First-principles data

crystal  space group  method  result
Sn2Ag  P6_3/mmc  r2SCAN  cell volume (Z = 2) 143.3 Å³; volume per atom 23.89 Å³
NiPtGeSi  Pmc2_1  MACE-MPA-0 (machine-learned potential)  volume of the unit cell (Z = 2) 115.9 Å³; volume per atom 14.48 Å³
ordered In0.25Ga0.25Al0.5Sb  Cm  r²SCAN+D3(BJ)-ATM  volume of the conventional unit cell 484.3 Å³; number of atoms in the cell 16
Mg2MnO4  P4122  r²SCAN+U  volume of the conventional unit cell 287.0 Å³; number of formula units Z 4; volume per atom 10.25 Å³
YCo4B4  P42/nmc  r2SCAN  unit-cell volume 172.8 Å³; number of formula units Z 2
Pd4PtNb  P2/m  MACE-MPA-0 (machine-learned potential)  unit cell volume 94.41 Å³; number of atoms in the cell 6
K2TlCl3  Cmmm  r2SCAN  unit cell volume (12 atoms) 364.2 Å³; volume per atom 30.35 Å³
LiBeN  P21/c  PET-OMat-S (machine-learned potential)  unit-cell volume 102.6 Å³; number of formula units Z 4; volume per atom 8.547 Å³
Cu3TeS3F  R3m  r2SCAN  unit cell volume (hexagonal axes, 24 atoms) 443.1 Å³; volume per atom 18.46 Å³
ordered CdSe0.4Te0.6  Imm2  PET-OMat-S (machine-learned potential)  unit cell volume (20 atoms) 673.1 Å³
SrRh4BiAs2  P4/mmm  r2SCAN  volume of the conventional unit cell (8 atoms) 158.3 Å³; volume per atom 19.79 Å³
In2HgCu2S5  Cm  PBEsol  unit-cell volume 432.4 Å³; number of formula units Z 2; volume per atom 21.62 Å³